First-principles data

Task: estimate the r2SCAN meta-GGA result for DyPd2Ge2 (I4/mmm).
Answer: superconducting gap with the 4f electrons treated as nonmagnetic 0.16 meV, spread in the superconducting gap Δ (no 4f moments) 50 %, London penetration depth λL without 4f magnetic moments 44 nm, superconducting coherence length without 4f magnetic moments 590 nm, phonon-enhanced Sommerfeld coefficient 7.9 mJ/(K² mol of formula units) and electronic density of states N(EF) for both spin directions 0.44 per eV per atom